Computed values

Calculations on BaSrCd4Si4 (Cm) with PBEsol yield a conventional cell volume of 452.8 Å³ and a number of formula units Z of 2.
With PBEsol, we obtain for Sc₄NbV₃Si₄ (I4̄2m) a unit cell volume of 398.5 Å³, a number of atoms in the cell of 24 and a volume per atom of 16.60 Å³.